r2SCAN predicts that La3InC (space group Pm-3m) has a conventional cell volume of 144.9 Å³ and a number of atoms in the cell of 5.

PBEsol gives Al2Ti2O7 (space group C2/c) a conventional cell volume (Z = 4) of 518.7 Å³.

r2SCAN gives ScAlN2 (space group P4/mmm) a unit cell volume of 40.03 Å³ and a number of atoms in the cell of 4.

PET-OMAD-S (machine-learned potential) predicts that Cd4HgSeTe4 (space group I-4m2) has a unit cell volume (20 atoms) of 660.7 Å³.

HSE06 predicts that LiZrTeSe (space group P3m1) has a conventional cell volume (Z = 1) of 88.84 Å³.

LDA predicts that Fe (space group Fm-3m) (remark: doubtful) has a volume of the conventional unit cell (4 atoms) of 38.58 Å³.

r2SCAN predicts that zinc-blende BaS has a conventional cell volume (8 atoms) of 348.6 Å³ and a volume per atom of 43.58 Å³.

r2SCAN gives Ti5Zn2Ga5 (space group C2/m) a cell volume of 373.2 Å³ and a number of atoms in the cell of 24.

PBEsol gives K6O2S (space group P-31m) a unit cell volume (9 atoms) of 269.7 Å³.

TPSS gives Sr2ZrTiO6 (space group P4/mmm) a unit cell volume of 133.4 Å³ and a number of formula units Z of 1.

AFQMC gives zinc-blende AlP (space group F-43m) a unit-cell volume (Z = 4) of 163.8 Å³ and a volume per atom of 20.48 Å³.

LDA predicts that CuOI (space group Pna21) has a volume of the unit cell (Z = 16) of 1111 Å³.

PET-MAD-S 1.6+D3(BJ) (machine-learned potential) predicts that rock-salt BaSe has a cell volume (8 atoms) of 287.7 Å³.

MACE-MPA-0 (machine-learned potential) gives Ir3PtGa4 (space group P4/mmm) a unit cell volume of 115.5 Å³ and a number of formula units Z of 1.

MACE-MPA-0 (machine-learned potential) gives KLaS2 (space group R-3m) a cell volume (hexagonal axes) of 354.4 Å³ and a number of atoms in the cell of 12.

PET-OMat-S (machine-learned potential) predicts that Y5PtSe4 (space group I4/mmm) has a volume of the conventional unit cell (20 atoms) of 485.3 Å³.

HSE06 predicts that ScNi4Cu (space group F-43m) has a unit cell volume (24 atoms) of 295.8 Å³.

PET-MAD-S 1.6 (machine-learned potential) predicts that SrPtGe (space group P213) has a unit cell volume of 292.5 Å³, a number of atoms in the cell of 12 and a volume per atom of 24.37 Å³.

PBE predicts that Ni4GeSi3 (space group Pm) has a cell volume of 100.8 Å³ and a number of atoms in the cell of 8.

rev-vdW-DF2 gives Ba2AgCuSb2 (space group P-6m2) a cell volume V (Z = 1) of 187.3 Å³.

SevenNet-0+D3(BJ) (machine-learned potential) predicts that Sr2HfZrO6 (space group Fm-3m) has a cell volume of 570.8 Å³ and a number of atoms in the cell of 40.

PBEsol+D3(BJ) predicts that Na3OI (space group Pm-3m) has a cell volume V of 96.11 Å³ and a number of atoms in the cell of 5.

HISS predicts that SnSi2Ge (space group Cm) has a conventional cell volume of 379.5 Å³ and a number of formula units Z of 4.

r2SCAN gives KTiIO6 (space group P312) a unit cell volume of 137.3 Å³, a number of formula units Z of 1 and a volume per atom of 15.26 Å³.